When Rb3Na2SiP3 [#14] is calculated with LAK, the E_form is -0.53 eV atom⁻¹.

We ran r2SCAN+rVV10 on K2CaZn2Se4 [C2/m] and found that its E_form is -1.38 eV atom⁻¹.

We ran r2SCAN meta-GGA on Hf4GeSi [I422] and found that its E_form is -0.75 eV atom⁻¹.

When SrAu2GeS2Se2 [#18] is calculated with HSE06 hybrid DFT, the E_form is -0.76 eV atom⁻¹.

When Cu5O4 [P4/mbm] is calculated with r2SCAN+U, the E_form is -0.70 eV atom⁻¹.

We ran r2SCAN meta-GGA on Ba2PuPoO6 [#12] and found that its E_form is -2.65 eV atom⁻¹.

We ran DFT (PBEsol) on ordered Mo0.5W2.5Co [#115] and found that its E_form is 0.12 eV atom⁻¹.

When KRbLiVTe4 [#82] is calculated with PET-MAD-S 1.6+D3(BJ) (machine-learned potential), the E_form is -0.83 eV atom⁻¹.

When CrMoB2 [#38] is calculated with r2SCAN meta-GGA, the E_form is -0.41 eV atom⁻¹.

We ran DFT-LDA on IrInO4 [#14] (remark: doubtful: it includes the strain energy of another functional's geometry) and found that its E_form is -1.42 eV atom⁻¹.

When Zr4PdHg [#123] is calculated with HSE06 hybrid DFT, the E_form is -0.41 eV atom⁻¹.

We ran r2SCAN meta-GGA on Sr2Pb2GdCu3O8 [P4/mmm] and found that its E_form is -1.90 eV atom⁻¹.

We ran r2SCAN meta-GGA on RhPt2Cu [#166] and found that its E_form is -0.07 eV atom⁻¹.

When Cu2MnAl-type Ti2MnAl is calculated with r2SCAN meta-GGA, the E_form is -0.25 eV atom⁻¹.

We ran r2SCAN meta-GGA on Cs3ErTe3 [#12] and found that its E_form is -1.45 eV atom⁻¹.

When Cs2HfI6 [#225] is calculated with r2SCAN meta-GGA, the E_form is -1.46 eV atom⁻¹.

When Sc6Ge2PTe3 [#12] is calculated with r2SCAN meta-GGA, the E_form is -1.32 eV atom⁻¹.

When LaNi3Si2 [Imma] is calculated with r2SCAN meta-GGA, the E_form is -0.64 eV atom⁻¹.

We ran r2SCAN+rVV10 on PbTmInCl6 [#163] and found that its E_form is -1.87 eV atom⁻¹.

When SrAg2SiS3Se [#1] is calculated with PET-MAD-S 1.6 (machine-learned potential), the E_form is -1.00 eV atom⁻¹.

We ran r2SCAN meta-GGA on AgGe2SiAs4 [#42] and found that its E_form is 0.04 eV atom⁻¹.

We ran r2SCAN meta-GGA on TaZrSi [#69] and found that its E_form is -0.71 eV atom⁻¹.

When Sc3MoSn2N2 [#156] is calculated with DFT (PBEsol), the E_form is -1.13 eV atom⁻¹.

When W2Rh3Pt3 [Pm] is calculated with r2SCAN meta-GGA, the E_form is -0.26 eV atom⁻¹.